## amorphous Ge32As38Se30 (at.%)
r2SCAN with HSE06's shift results
remark: a learned potential made the glass
refractive index n at λ = 1550 nm: 3.600